Ti2Fe2Ir4CoNi3Ga4 [Fmm2] by mBEEF (remark: another spin order may be lower) => magnetic moment per formula unit 7.10 μB
BaZr(BO3)2 [#176] by r2SCAN+rVV10 => magnetic moment per formula unit 0.00 μB